Fe2AlMoO6 (space group R3) was studied in HSE06, where its unit cell volume (hexagonal axes) equals 299.4 Å³ and its number of formula units Z equals 3.
Within PBEsol, rock-salt LaSe (space group Fm-3m) is found to have a unit cell volume of 218.2 Å³ and a number of atoms in the cell of 8.